Simulation summary

| Crystal | Space group | Case | Method | Remark | Net moment [μB/atom] |
|---|---|---|---|---|---|
| monoclinic AlLi₇Nb₂O₁₀ | P2/c, no. 13 | - | DFT-r2SCAN | - | 0.00 |
| CrVO4-type titanium(III) phosphate | - | - | r2SCAN+U | - | 0.00 |
| trigonal CoFe₂Ni₃(112̄0) surface | P3̄m1, no. 164 | film thickness 6.2 Å | DFT-PBEsol | - | 1.56 |
| monoclinic Au₂Br₆Cu | P2₁/c, no. 14 | - | r2SCAN+rVV10 | - | 0.00 |
| tetragonal CuSTl | P4/nmm, no. 129 | - | DFT-r2SCAN | - | 0.00 |
| tetragonal F₆HgLiPd | P4₂nm, no. 102 | - | DFT-r2SCAN | - | 0.11 |
| orthorhombic FeMn₂Ni₄Pt | Pmmm, no. 47 | - | optB86b-vdW | not the ground state | 1.55 |
| NbO2 | I41/amd | - | r2SCAN+rVV10 | - | 0.00 |
| rhombohedral C₃Zr₄ | R3̄m, no. 166 | - | DFT-r2SCAN | - | 0.00 |
| tetragonal Pt₃ScY₄ | I4/mcm, no. 140 | - | DFT-r2SCAN | - | 0.00 |
| tetragonal F₆HoKNaRb | P4/nmm, no. 129 | - | PBEsol+SOC | - | 0.39 |
| rhombohedral EuLuS₂ | R3̄m, no. 166 | - | DFT-r2SCAN | - | 0.00 |
| monoclinic Cl₄GdRb | P2/c, no. 13 | - | r2SCAN+rVV10 | - | 0.00 |
| cubic Fe₄ScY | F4̄3m, no. 216 | - | DFT-r2SCAN | - | 1.19 |
| Hf4Ge2Si4SbTe | Amm2 | - | DFT-r2SCAN | - | 0.00 |
| Mn2W5 | C2/m | - | mBEEF | - | 0.56 |